We ran r2SCAN+rVV10 with HSE06 band edges on Ca4As2O (001) (I4/mmm) with a LuNbO4 (110) (C2/c) overlayer and found that its valence offset (film less substrate) is -4.00 eV and its conduction offset (film less substrate) is -0.656 eV.
When AgGaGeSe4 in I-4, No. 82 (absolute temperature 600 K) is calculated with r2SCAN+rVV10, the median free path (heat carriers) is 29 nm, the median speed (heat carriers) is 1.8 km/s and the median lifetime (heat carriers) is 16 ps.